With r2SCAN, initial state alone, we obtain for CaSeO2 (space group P3, trigonal) (element: Se) a mean initial-state Se 3d5/2 core-level binding energy of 54.39 eV and a site-to-site spread (max − min) of Se 3d5/2 binding energies in the initial-state approximation of 5.20 eV.